MgPd4 in I4/m
functional: r2SCAN
unscreened intraband plasma energy: 3.17 eV
lowest unscreened intraband plasma energy over electric-field directions: 3.05 eV
plasmonic quality factor −ε1/ε2 at 633 nm: 0.44
percentage of solar radiation absorbed by an opaque slab: 36 %
T_vis of a 10 nm film: 24 %
hyperbolic bandwidth: 0.00 eV

Ba2Zn4In3Sn in P-4m2
functional: r2SCAN
unscreened intraband plasma energy: 4.75 eV
lowest unscreened intraband plasma energy over electric-field directions: 3.42 eV
energy of the lowest-lying plasmon: 10.73 eV
plasmonic quality factor −ε1/ε2 at 633 nm: 0.17
percentage of solar radiation absorbed by an opaque slab: 38 %
T_vis of a 10 nm film: 25 %

Ca2Zn2Ga in No. 12
functional: r2SCAN
unscreened intraband plasma energy: 3.86 eV
lowest unscreened intraband plasma energy over electric-field directions: 2.68 eV
energy of the lowest-lying plasmon: 11.82 eV
plasmonic quality factor −ε1/ε2 at 633 nm: 0.45
percentage of solar radiation absorbed by an opaque slab: 37 %
T_vis of a 10 nm film: 32 %

MgAg2Au6 in No. 12
functional: r2SCAN
unscreened intraband plasma energy: 7.91 eV
lowest unscreened intraband plasma energy over electric-field directions: 7.84 eV
plasmonic quality factor −ε1/ε2 at 633 nm: 3.0
percentage of solar radiation absorbed by an opaque slab: 19 %
T_vis of a 10 nm film: 47 %
hyperbolic bandwidth: 0.00 eV

TaNi4Al3 in R-3m
functional: r2SCAN
unscreened intraband plasma energy: 3.66 eV
percentage of solar radiation absorbed by an opaque slab: 46 %
T_vis of a 10 nm film: 28 %
average interband contribution to Im(ε) in the 800–2500 nm range: 28

TaGa2 in No. 141
functional: r2SCAN
unscreened intraband plasma energy: 3.24 eV
lowest unscreened intraband plasma energy over electric-field directions: 2.35 eV
energy of the lowest-lying plasmon: 18.02 eV
percentage of solar radiation absorbed by an opaque slab: 44 %
T_vis of a 10 nm film: 19 %
hyperbolic bandwidth: 0.00 eV

YAu2Zn in No. 62
functional: r2SCAN
unscreened intraband plasma energy: 4.20 eV
lowest unscreened intraband plasma energy over electric-field directions: 3.05 eV
energy of the lowest-lying plasmon: 12.57 eV
plasmonic quality factor −ε1/ε2 at 633 nm: 0.38
percentage of solar radiation absorbed by an opaque slab: 36 %
T_vis of a 10 nm film: 28 %

Sr4Cu2Al3 in No. 12
functional: r2SCAN
unscreened intraband plasma energy: 2.95 eV
lowest unscreened intraband plasma energy over electric-field directions: 2.27 eV
energy of the lowest-lying plasmon: 10.47 eV
plasmonic quality factor −ε1/ε2 at 633 nm: 0.63
percentage of solar radiation absorbed by an opaque slab: 40 %
T_vis of a 10 nm film: 40 %

KHg2 in No. 74
functional: r2SCAN
unscreened intraband plasma energy: 4.23 eV
lowest unscreened intraband plasma energy over electric-field directions: 3.85 eV
energy of the lowest-lying plasmon: 2.11 eV
width of the transparent window on the high-energy side of the plasmon: 0.31 eV
percentage of solar radiation absorbed by an opaque slab: 50 %
T_vis of a 10 nm film: 57 %

Ti2MnNiPd2Al2 in No. 115
functional: r2SCAN
unscreened intraband plasma energy: 3.54 eV
lowest unscreened intraband plasma energy over electric-field directions: 3.47 eV
energy of the lowest-lying plasmon: 16.06 eV
percentage of solar radiation absorbed by an opaque slab: 47 %
T_vis of a 10 nm film: 19 %
hyperbolic bandwidth: 0.00 eV

Sc2RuAu in No. 225
functional: r2SCAN
unscreened intraband plasma energy: 5.78 eV
energy of the lowest-lying plasmon: 12.30 eV
plasmonic quality factor −ε1/ε2 at 633 nm: 0.21
percentage of solar radiation absorbed by an opaque slab: 39 %
T_vis of a 10 nm film: 38 %
average interband contribution to Im(ε) in the 800–2500 nm range: 32

Ca2PtZn6 in P-3m1
functional: r2SCAN
unscreened intraband plasma energy: 4.94 eV
lowest unscreened intraband plasma energy over electric-field directions: 4.77 eV
energy of the lowest-lying plasmon: 11.67 eV
plasmonic quality factor −ε1/ε2 at 633 nm: 1.1
percentage of solar radiation absorbed by an opaque slab: 27 %
T_vis of a 10 nm film: 26 %